ErCuO3 (R-3c, #167) by M06-SX (remark: not the ground state) => computed band gap 0.00 eV
HfVAl2 (P4/mmm) by PBEsol => computed band gap 0.00 eV
TmPtSb (F-43m, #216) by HSE12 (remark: doubtful: the run may have ended in a false, metastable or unconverged electronic or spin state) => computed band gap 0.00 eV
BaAg2GaGe (I-4m2) by HSE06 => computed band gap 0.00 eV
Cu2GeSTe2 (Imm2, #44), +0.75% shear strain between [100] and [010] by HSE06 => computed band gap 0.00 eV
Y3NiGa3Sn2 (P-62m, #189) by r²SCAN => computed band gap 0.00 eV
Pr2Te4O11 (C2/c), on the r2SCAN structure by HSE06 (remark: 4f levels left out) => computed band gap 4.66 eV
CBr2Se4 (Pna2_1, #33), +1.5% uniaxial strain along [010], other dimensions held by LDA => computed band gap 1.37 eV
InAlPAs (Pmm2, #25) by HSE06 => computed band gap 1.83 eV
Hf3Zr (Cmmm, #65) by HSEsol => computed band gap 0.00 eV
SrSn2Se3 (Immm, #71), -2.4% uniaxial strain along [010] by HSE06 => computed band gap 0.92 eV
orthorhombic SrSnO3 (Pnma) by GW (G0W0@r2SCAN) => computed band gap 4.08 eV [measured: band gap = 3.93 eV]
CeLaCd3Pb3 (P-4m2, #115) by rev-vdW-DF2 => computed band gap 0.00 eV
Ga2AlPSe3 (Cm, #8) by TM => computed band gap 0.95 eV
CsMg4BiSb2 (P4/mmm, #123) by HSE06 => computed band gap 1.17 eV
Rh2Sn (Pnma, #62), (001) face, 12.0 Å film by PBEsol => computed band gap 0.00 eV